Calculated properties

Formula & Symmetry & Functional & Lowest optical phonon at the zone centre (negative if imaginary) [cm⁻¹] & Mean electronic relative permittivity & Long-wavelength refractive index (mean over directions) \\
\hline
cesium calcium cadmium selenide Cs$_2$CaCd$_2$Se$_4$ & C2/m & PBEsol & 42.36 & 5.418 & 2.328 \\